Computed values

When omega-phase titanium is calculated with SevenNet-l3i5 (machine-learned potential) (remark: without LO-TO splitting), the highest Γ-point phonon frequency is 119 1/cm.
We ran r2SCAN meta-GGA on Ti2InB [P63/mmc] (remark: without LO-TO splitting) and found that its highest Γ-point phonon frequency is 602 1/cm.
When AuScSn [P63/mmc] is calculated with DFT (PBEsol) (remark: without LO-TO splitting), the highest Γ-point phonon frequency is 244 1/cm.
When chalcopyrite Ga0.5Al0.5As is calculated with PET-OMAD-S (machine-learned potential) (remark: without LO-TO splitting), the highest Γ-point phonon frequency is 347 1/cm.
When delafossite copper scandium oxide [R-3m] is calculated with DFT (PBEsol) (remark: without LO-TO splitting), the highest Γ-point phonon frequency is 697 1/cm.
When Cl4KOTa [C2/m] is calculated with r2SCAN meta-GGA (remark: without LO-TO splitting), the highest Γ-point phonon frequency is 404 1/cm.
When GaIn2P3 [P3m1] is calculated with DFT (PBEsol) (remark: without LO-TO splitting), the highest Γ-point phonon frequency is 356 1/cm.
When Ge2Si2TaTi [C2] is calculated with PET-OMat-S (machine-learned potential) (remark: without LO-TO splitting), the highest Γ-point phonon frequency is 362 1/cm.
We ran r2SCAN meta-GGA on sodium tantalate [R3c] (remark: without LO-TO splitting) and found that its highest Γ-point phonon frequency is 953 1/cm.
When B1 zirconium nitride is calculated with MACE-MPA-0 (machine-learned potential) (remark: without LO-TO splitting), the highest Γ-point phonon frequency is 413 1/cm.
We ran PET-MAD-S 1.6 (machine-learned potential) on B2 RuSc [Pm-3m] (-1% biaxial strain parallel to (001)) (remark: without LO-TO splitting) and found that its highest Γ-point phonon frequency is 214 1/cm.
When L21 AlPd2Sc (fixed ScPd2Ga cell) is calculated with DFT (PBEsol) (remark: without LO-TO splitting), the highest Γ-point phonon frequency is 274 1/cm.
We ran PET-MAD-S 1.6 (machine-learned potential) on Al2AsP2Sb [P3m1] (remark: without LO-TO splitting) and found that its highest Γ-point phonon frequency is 454 1/cm.
We ran PET-OMAD-S (machine-learned potential) on CGe5 [I-4m2] (remark: without LO-TO splitting) and found that its highest Γ-point phonon frequency is 518 1/cm.
We ran r²SCAN+rVV10 on Br3LiSr [Cmcm] (remark: without LO-TO splitting) and found that its highest Γ-point phonon frequency is 334 1/cm.
We ran r2SCAN meta-GGA on AlCs2F6Tl [Fm-3m] (remark: without LO-TO splitting) and found that its highest Γ-point phonon frequency is 538 1/cm.